First-principles data

Task: estimate the r2SCAN meta-GGA result for 4H-SnS2 (P6_3mc, no. 186) (temperature: 600, doping: 20).
Answer: ratio of the best axis's power factor to that of a mix of grains, with electrons 1.38